{"formula": "tetragonal AlInZr₂", "sg": "P4/mmm", "xc": "r2SCAN+rVV10", "unit cell volume [Å³]": 81.60, "number of formula units Z": 1}
{"formula": "hexagonal VCsBr₃", "sg": "P6₃/mmc", "xc": "DFT (r2SCAN)", "remark": "not the ground state", "unit cell volume (10 atoms) [Å³]": 326.8}